First-principles data

* Co3GeU2 [P6_3/mmc, #194]: r2SCAN rms displacement along one axis at 0 K (U) 0.029 Å, rms displacement along one axis at 0 K (Co) 0.041 Å, rms displacement along one axis at 0 K (Ge) 0.036 Å
* B4CoFe4Ni [C2/m, #12]: PET-OMat-S (machine-learned potential) shear modulus (Hill average) 118.2 GPa, Young's modulus (Hill average) 302.2 GPa, highest zone-centre vibration of the computed cell 793.2 cm⁻¹, Poisson's ratio (Hill average) 0.279, longitudinal speed of sound in a polycrystal 7.247 km/s, transverse speed of sound in a polycrystal 4.015 km/s
* Sr2Au4InGe3 [P-4m2]: r2SCAN resistivity times mean free path along worst axis 22.8 ×10⁻¹⁶ Ω m²
* MnGaSi [P4/nmm]: r2SCAN elongation of the equilibrium shape 1.243, flatness of the equilibrium shape 1, share of the equilibrium shape on its main form of face 58 %, mean surface energy of the equilibrium shape 1.30 J/m², formation energy of a 5 nm particle -0.028 eV per atom, sphericity of the equilibrium shape 0.94
* C14H17NO3 [P-1, #2]: r2SCAN+rVV10 calculated least direct gap 2.70 eV
* Y4AlS3 [Pm-3m], temperature: 300: self-consistent phonons (a learned potential corrected by r2SCAN, on DFT's structure as the potential relaxed it when warm) lowest static frequency in the superlattice at 300 K by SCPH in a potential corrected to r2SCAN 58 cm⁻¹, static frequency of the softest mode that doubles the cell at 300 K by SCPH in a potential corrected to r2SCAN 74 cm⁻¹, static frequency of the lowest optical mode at Γ at 300 K by SCPH in a potential corrected to r2SCAN 95 cm⁻¹, anharmonicity σ, with zero-point motion, at 300 K by SCPH in a potential corrected to r2SCAN 0.17, volume at 300 K by SCPH in a potential corrected to r2SCAN 22.93 Å³ per atom, vibrational free energy at 300 K by SCPH in a potential corrected to r2SCAN -9.1 meV per atom
* P7Pb [P2_1/c, #14], p-type conduction: HSE06 with spin–orbit coupling Seebeck coefficient at 600 K (doping 1e+18 per cm³) 560 μV/K, Seebeck coefficient at 600 K (doping 1e+19 per cm³) 363 μV/K, Seebeck coefficient at 600 K (doping 1e+20 per cm³) 181 μV/K, Seebeck coefficient at 600 K (doping 1e+21 per cm³) 35 μV/K
* O6PbTi2 [C2/m, #12]: r2SCAN density 6.10 g/cm³, energy above competing phases 17 meV/atom, cohesive energy 5.77 eV/atom
* CuPdTe2 [C2/m, #12]: r2SCAN field gradient Vzz (Cu) 1.24 ×10²¹ V/m², field gradient's asymmetry (Cu) 0.94, quadrupole coupling size (Cu) 6.62 MHz, highest NQR line (Cu) 3.77 MHz
* Cs2I5OPa [I4mm, #107]: r2SCAN+rVV10 distance to the next valence band 0.00 eV
* O13S2Sc2Te2 [P-1, #2]: r2SCAN elastic constant (C11) 86.7 GPa, elastic constant (C12) 39.7 GPa, elastic constant (C13) -1.5 GPa, elastic constant (C22) 92.3 GPa, elastic constant (C23) 8.1 GPa, elastic constant (C33) 115 GPa
* Co3Ge5Nd2 [Ibam, #72]: r2SCAN volume 16.9 Å³/atom